## TaAl₂CuN₄ [#164]
DFT-r2SCAN results
total spin moment: 0.00 μB per formula unit

## CuInSeS [I212121]
r2SCAN+rVV10 results
total spin moment: 0.00 μB per formula unit

## PdNi [#221]
DFT-PBE results
remark: another spin order may be lower
total spin moment: 1.09 μB per formula unit

## NiSiO₃ [#148]
DFT-r2SCAN results
total spin moment: 0.00 μB per formula unit

## WCuBa₂O₆ [#139]
DFT-PBEsol results
remark: doubtful; other calculations of this phase find no net moment
total spin moment: 1.0 μB per formula unit

## VMgFrF₆ [#74]
r2SCAN+U results
total spin moment: 0.00 μB per formula unit

## SnVW₂S₈ [#44]
rVV10 results
remark: another spin order may be lower
total spin moment: 1.13 μB per formula unit

## Sc₁₂Ni₃CsGe₃Te₁₂ [#189]
DFT-r2SCAN results
total spin moment: 0.00 μB per formula unit

## CeP₇ [#14]
DFT-r2SCAN results
total spin moment: 0.50 μB per formula unit

## LiBO₂ [#122]
DFT-PBE results
total spin moment: 0.00 μB per formula unit

## Al₃MgSiN₅ [#1]
DFT-r2SCAN results
total spin moment: 0.00 μB per formula unit

## Zn₂SiSe₄ [#82]
DFT-r2SCAN results
total spin moment: 0.00 μB per formula unit

## K₄P₂O₆·4H₂O [#9]
r2SCAN+rVV10 results
total spin moment: 0.00 μB per formula unit

## BiHg₂Pt [#64]
DFT-r2SCAN results
total spin moment: 0.00 μB per formula unit

## V₂O₅H₂ [#12]
r2SCAN+U+rVV10 results
remark: the magnetic order is undecided
total spin moment: 2.00 μB per formula unit

## IrLu₂MgO₆ [#148]
vdW-DF results
remark: another spin order may be lower
total spin moment: 0.89 μB per formula unit